Calculated properties

1. RbKPdBr2Cl2 (space group P2/m): DFT-LDA largest normal-mode wavenumber at the simulation cell's Brillouin-zone center 341.9 cm^-1